First-principles data

rock-salt RbI (space group Fm-3m)
functional: r2SCAN
ρ_calc: 3.48 g/cm^3
energy relative to competing phases: -284 meV atom⁻¹
atomization energy per atom: 2.73 eV/atom
experiment: density 3.55 g/cm³ (cubic, 298 K), cohesive energy 2.7 eV per atom

ordered Zr₀.₅Ti₀.₅Fe₂ (space group P-3m1)
functional: r2SCAN
ρ_calc: 7.09 g/cm^3
energy relative to competing phases: 12 meV atom⁻¹
atomization energy per atom: 5.04 eV/atom
D(E_F): 0.54 per eV per atom

CrMn₃P₄ (space group Pm)
functional: r2SCAN
ρ_calc: 5.19 g/cm^3
energy relative to competing phases: 15 meV atom⁻¹
atomization energy per atom: 3.88 eV/atom
D(E_F): 0.49 per eV per atom

Sr9Ca4 (space group I4/m), no spin
functional: PBE
ρ_calc: 2.42 g/cm^3
atomization energy per atom: 1.68 eV/atom
D(E_F): 1.36 per eV per atom